Ni-Cu-Zn-Sn compound Ni2Cu2Zn3Sn in R-3m, no. 166, (01-18) facet; r²SCAN (remark: on (01−18), next to Ni); barrier to splitting adsorbed H2 in r2SCAN 0.09 eV
Sr5CaO6 (strontium calcium oxide) in C2/m, no. 12, (131) facet; r²SCAN (remark: on (131), nearest to O and Sr); barrier to splitting adsorbed H2 in r2SCAN 0.13 eV; barrier to splitting gaseous H2 in r2SCAN 0.051 eV; transition-state energy for splitting H2 in r2SCAN 0.05 eV
Sr-Cu-Sn compound SrCu9Sn4 in I4/mcm, no. 140, (001) facet; r²SCAN (remark: on (001), next to Cu); barrier to splitting adsorbed H2 in r2SCAN 0.80 eV; barrier to splitting gaseous H2 in r2SCAN 0.715 eV; transition-state energy for splitting H2 in r2SCAN 0.72 eV